Simulation summary

Task: estimate the r2SCAN meta-GGA result for PdIn2Sn2 (I41/amd).
Answer: imaginary part of the interband dielectric function at 0.5 eV 141, imaginary part of the interband dielectric function at 0.75 eV 68, imaginary part of the interband dielectric function at 1 eV 47, imaginary part of the interband dielectric function at 1.25 eV 48, imaginary part of the interband dielectric function at 1.5 eV 45 and imaginary part of the interband dielectric function at 2 eV 29

Task: estimate the r2SCAN+U result for CoRuO3 (P-1, No. 2).
Answer: magnetic moment 0.20 μB per atom

Task: estimate the r2SCAN meta-GGA result for Pd2Ge (I4/mmm, No. 139).
Answer: wavelength at the reflectance minimum 400 nm and reflectivity at the dip 40 %

Q: What does r2SCAN meta-GGA give for Ca2GaAl (Cmcm)?
A: The heat of formation is -0.41 eV/atom.

Q: What does HSE06 hybrid DFT give for NaLiCuBr3 (P2_1/m, No. 11)?
A: The calculated smallest direct band-gap energy Eg,dir is 3.35 eV and the calculated band gap including spin-orbit coupling is 3.34 eV.

Task: estimate the r2SCAN meta-GGA result for Rb2AgCdF6 (I4/mmm, No. 139).
Answer: ab-plane hole mass 1.8 m₀ and c-axis hole mass mh,c 0.75 m₀

Q: What does DFT-LDA give for SnSeHBr (R3m, No. 160)?
A: The density of states N(E) averaged over approximately EF ± 0.2 eV is 0.547 states/eV per atom, the average vF is 3.851 10⁵ m/s, the elastic constant C11 is -6.66 GPa, the elastic constant C12 is 123.2 GPa, the elastic constant C13 is 44.65 GPa and the elastic constant C33 is 85.16 GPa.

Task: estimate the r2SCAN meta-GGA result for Zr3Co8Pt (R3m, No. 160).
Answer: shortest Co–Co bond length 2.38 Å, Zr–Co nearest-neighbor distance 2.73 Å and Co–Pt nearest-neighbor distance 2.78 Å

Task: estimate the r2SCAN+rVV10 result for a hexagonal MoC(10-10)/cubic Ir(110) junction.
Answer: work of interfacial separation 5.64 J m⁻², minimum interfacial distance 1.93 Å and contact potential difference 0.49 eV

Q: What does r2SCAN meta-GGA give for Ti4Al3 (P6/mmm)?
A: The volume-specific absorption cross-section σ_abs/V of a small sphere in H₂O (400–700 nm) is 19 μm²/μm³ and the volume-specific absorption cross-section σ_abs/V of a small sphere in H₂O (700–1350 nm) is 4.5 μm²/μm³.

Task: estimate the r2SCAN meta-GGA result for ordered Mg0.5Hg0.5S (P-4m2, No. 115) (temperature: 300 K).
Answer: a-axis lattice thermal conductivity 3.0 W/mK, LTC along the b-axis 3.0 W/mK and κph ∥ c 1.4 W/mK

Q: What does r2SCAN meta-GGA give for CrPd9Ag2 (P4/mmm, No. 123) (AFM, alternating (100) planes) (remark: doubtful)?
A: The magnetic moment is 0.00 μB per atom.

Q: What does r2SCAN+rVV10 give for a hexagonal SrPd5(10-10)/cubic SnTe(111) junction (remark: this method failed a lab check: work of separation)?
A: The work of interfacial separation is 2.12 J m⁻².

Task: estimate the r2SCAN+rVV10 shifted to the HSE06 gap result for Ga2S3 (Cmc21).
Answer: long-wavelength index of refraction 2.56, high-frequency relative permittivity 6.58, refractive index at 589 nm 2.73, long-wavelength refractive-index anisotropy 0.157, birefringence Δn at 589 nm 0.173 and direct absorption onset at α = 1 μm⁻¹ 2.79 eV
Experiment gives Ga2S3 (β, monoclinic, Cc) a size of the birefringence of 0.0239 (single crystal). Experiment gives Ga2S3 (γ, F-43m) an electronic permittivity of 5.8 (298 K, infrared reflectivity).

Q: What does r2SCAN+rVV10 give for Li2CeBr6 (P-31c)?
A: The atomic volume is 28.2 Å³ per atom.

Task: estimate the HISS result for Pd(IO3)2 (Pbca) (on the r2SCAN+rVV10 structure).
Answer: calculated bandgap 3.90 eV